First-principles data

GAM run on Li2HSbS4 (P1) finished: conventional cell volume = 179.9 Å³, number of formula units Z = 1